H3AsO3 (space group R3c) was studied in r²SCAN+rVV10, where its net magnetic moment μ equals 0.00 Bohr magnetons per atom.

Within PBE, KCr₃S₅ (space group C2/m) is found to have a formation energy of -0.87 eV per atom.

Within r²SCAN+rVV10, PaCl₄F (space group P1̄) is found to have a crystal density of 4.02 g/cm³, a decomposition energy (negative if stable) of 0 meV atom⁻¹ and a cohesive energy Ec of 4.70 eV per atom.

CsLi₂Sb (space group Pmmn) was studied in PBE, where its formation energy equals -0.58 eV per atom.